Simulation summary

InGa3N4 in Cm by DFT-r2SCAN (remark: signs depend on the cell's orientation) => optical-phonon contribution to the Pockels tensor element r23 -0.18 pm/V, optical-phonon contribution to the Pockels tensor element r51 0.76 pm/V, optical-phonon contribution to the Pockels tensor element r13 0.76 pm/V, optical-phonon contribution to the Pockels tensor element r21 -0.80 pm/V, optical-phonon contribution to the Pockels tensor element r42 -0.02 pm/V, optical-phonon contribution to the Pockels tensor element r33 -0.62 pm/V
BaAg2SiSe4 in I222 by r2SCAN and r2SCAN+rVV10 (remark: signs depend on the cell's orientation) => optical-phonon contribution to the Pockels tensor element r41 -2.31 pm/V, optical-phonon contribution to the Pockels tensor element r52 -2.19 pm/V, optical-phonon contribution to the Pockels tensor element r63 -1.25 pm/V
Mo3S4Se2 in P3m1, trigonal by r2SCAN and r2SCAN+rVV10 (remark: signs depend on the cell's orientation) => optical-phonon contribution to the Pockels tensor element r33 0.03 pm/V, optical-phonon contribution to the Pockels tensor element r51 -0.05 pm/V, optical-phonon contribution to the Pockels tensor element r13 0.00 pm/V, optical-phonon contribution to the Pockels tensor element r22 0.03 pm/V
AsK3S3 in P2_13, cubic by r2SCAN and r2SCAN+rVV10 (remark: signs depend on the cell's orientation) => optical-phonon contribution to the Pockels tensor element r41 0.35 pm/V
Al2MgSe2Te2 in C2, monoclinic by r2SCAN and r2SCAN+rVV10 (remark: signs depend on the cell's orientation) => optical-phonon contribution to the Pockels tensor element r12 -0.16 pm/V, optical-phonon contribution to the Pockels tensor element r43 0.30 pm/V, optical-phonon contribution to the Pockels tensor element r61 0.07 pm/V, optical-phonon contribution to the Pockels tensor element r32 -0.17 pm/V, optical-phonon contribution to the Pockels tensor element r22 -0.11 pm/V, optical-phonon contribution to the Pockels tensor element r52 0.01 pm/V
AlInTe3 in Cc, monoclinic by r2SCAN and r2SCAN+rVV10 (remark: signs depend on the cell's orientation) => optical-phonon contribution to the Pockels tensor element r33 6.11 pm/V, optical-phonon contribution to the Pockels tensor element r11 -0.48 pm/V, optical-phonon contribution to the Pockels tensor element r62 0.83 pm/V, optical-phonon contribution to the Pockels tensor element r21 0.64 pm/V, optical-phonon contribution to the Pockels tensor element r23 -0.98 pm/V, optical-phonon contribution to the Pockels tensor element r42 -1.20 pm/V
ramanite-(Rb) (RbB5O6(OH)4·2H2O) by r2SCAN and r2SCAN+rVV10 (remark: signs depend on the cell's orientation) => optical-phonon contribution to the Pockels tensor element r42 -1.04 pm/V, optical-phonon contribution to the Pockels tensor element r23 -0.82 pm/V, optical-phonon contribution to the Pockels tensor element r33 0.63 pm/V, optical-phonon contribution to the Pockels tensor element r51 0.16 pm/V, optical-phonon contribution to the Pockels tensor element r13 0.11 pm/V
B3Ba3ClO9Pb2 in C222_1, orthorhombic by DFT-r2SCAN (remark: signs depend on the cell's orientation) => optical-phonon contribution to the Pockels tensor element r52 -0.66 pm/V, optical-phonon contribution to the Pockels tensor element r41 0.76 pm/V, optical-phonon contribution to the Pockels tensor element r63 0.10 pm/V
Ag2BGaS4 in I-4, tetragonal by DFT-r2SCAN (remark: signs depend on the cell's orientation) => optical-phonon contribution to the Pockels tensor element r41 -1.18 pm/V, optical-phonon contribution to the Pockels tensor element r63 -0.79 pm/V, optical-phonon contribution to the Pockels tensor element r51 -0.04 pm/V, optical-phonon contribution to the Pockels tensor element r13 -0.04 pm/V
wurtzite BeSe by DFT-r2SCAN (remark: signs depend on the cell's orientation) => optical-phonon contribution to the Pockels tensor element r33 1.14 pm/V, optical-phonon contribution to the Pockels tensor element r13 -0.42 pm/V, optical-phonon contribution to the Pockels tensor element r51 -0.36 pm/V
Ca3GaNa3P4 in P6_3mc, hexagonal by DFT-r2SCAN (remark: signs depend on the cell's orientation) => optical-phonon contribution to the Pockels tensor element r13 1.17 pm/V, optical-phonon contribution to the Pockels tensor element r33 -0.48 pm/V, optical-phonon contribution to the Pockels tensor element r51 0.70 pm/V
Ca2SiB2O7 in P-421m by DFT-r2SCAN (remark: signs depend on the cell's orientation) => optical-phonon contribution to the Pockels tensor element r41 -0.31 pm/V, optical-phonon contribution to the Pockels tensor element r63 -0.19 pm/V
NSe2 in P1, triclinic by r2SCAN and r2SCAN+rVV10 (remark: signs depend on the cell's orientation) => optical-phonon contribution to the Pockels tensor element r12 -0.64 pm/V, optical-phonon contribution to the Pockels tensor element r22 2.34 pm/V, optical-phonon contribution to the Pockels tensor element r61 0.48 pm/V, optical-phonon contribution to the Pockels tensor element r32 1.23 pm/V, optical-phonon contribution to the Pockels tensor element r52 -0.16 pm/V, optical-phonon contribution to the Pockels tensor element r63 -1.32 pm/V
MoTe2 in P-6m2, hexagonal by r2SCAN and r2SCAN+rVV10 (remark: signs depend on the cell's orientation) => optical-phonon contribution to the Pockels tensor element r22 0.08 pm/V
SrZnOS in P63mc by DFT-r2SCAN (remark: signs depend on the cell's orientation) => optical-phonon contribution to the Pockels tensor element r33 1.92 pm/V, optical-phonon contribution to the Pockels tensor element r13 0.27 pm/V, optical-phonon contribution to the Pockels tensor element r51 0.11 pm/V
Ba5OSe4 in I4, tetragonal by r2SCAN and r2SCAN+rVV10 (remark: signs depend on the cell's orientation) => optical-phonon contribution to the Pockels tensor element r51 6.95 pm/V, optical-phonon contribution to the Pockels tensor element r33 -0.43 pm/V, optical-phonon contribution to the Pockels tensor element r13 0.72 pm/V, optical-phonon contribution to the Pockels tensor element r41 -0.40 pm/V
BS3Sm in Pna2_1, orthorhombic by DFT-r2SCAN (remark: signs depend on the cell's orientation) => optical-phonon contribution to the Pockels tensor element r42 -2.16 pm/V, optical-phonon contribution to the Pockels tensor element r23 -1.28 pm/V, optical-phonon contribution to the Pockels tensor element r33 0.58 pm/V, optical-phonon contribution to the Pockels tensor element r51 -0.54 pm/V, optical-phonon contribution to the Pockels tensor element r13 -0.44 pm/V
O12P3TaZr in R3c, rhombohedral by DFT-r2SCAN (remark: signs depend on the cell's orientation) => optical-phonon contribution to the Pockels tensor element r33 0.64 pm/V, optical-phonon contribution to the Pockels tensor element r22 -0.17 pm/V, optical-phonon contribution to the Pockels tensor element r13 -0.05 pm/V, optical-phonon contribution to the Pockels tensor element r51 0.18 pm/V
stibiocolumbite (NbO4Sb) by DFT-r2SCAN (remark: signs depend on the cell's orientation) => optical-phonon contribution to the Pockels tensor element r13 15.1 pm/V, optical-phonon contribution to the Pockels tensor element r23 -13.1 pm/V, optical-phonon contribution to the Pockels tensor element r33 -11.1 pm/V, optical-phonon contribution to the Pockels tensor element r51 4.37 pm/V, optical-phonon contribution to the Pockels tensor element r42 -1.75 pm/V
ordered In0.25Al0.75As in P-43m, cubic by DFT-r2SCAN (remark: signs depend on the cell's orientation) => optical-phonon contribution to the Pockels tensor element r41 0.54 pm/V
ordered WSe0.5S1.5 in Pm, monoclinic by r2SCAN and r2SCAN+rVV10 (remark: signs depend on the cell's orientation) => optical-phonon contribution to the Pockels tensor element r33 -0.19 pm/V, optical-phonon contribution to the Pockels tensor element r21 0.07 pm/V, optical-phonon contribution to the Pockels tensor element r62 0.07 pm/V, optical-phonon contribution to the Pockels tensor element r11 -0.06 pm/V, optical-phonon contribution to the Pockels tensor element r42 -0.02 pm/V, optical-phonon contribution to the Pockels tensor element r51 -0.01 pm/V
CsIO3 in Pmn2_1, orthorhombic by DFT-r2SCAN (remark: signs depend on the cell's orientation) => optical-phonon contribution to the Pockels tensor element r33 -1.28 pm/V, optical-phonon contribution to the Pockels tensor element r51 -0.69 pm/V, optical-phonon contribution to the Pockels tensor element r13 -0.68 pm/V, optical-phonon contribution to the Pockels tensor element r42 -0.34 pm/V, optical-phonon contribution to the Pockels tensor element r23 -0.09 pm/V
Ca(AsF6)2 in I-42d by DFT-r2SCAN (remark: signs depend on the cell's orientation) => optical-phonon contribution to the Pockels tensor element r41 0.42 pm/V, optical-phonon contribution to the Pockels tensor element r63 -0.09 pm/V
SrGeOSe2 in P212121 by DFT-r2SCAN (remark: signs depend on the cell's orientation) => optical-phonon contribution to the Pockels tensor element r63 0.74 pm/V, optical-phonon contribution to the Pockels tensor element r41 0.64 pm/V, optical-phonon contribution to the Pockels tensor element r52 0.09 pm/V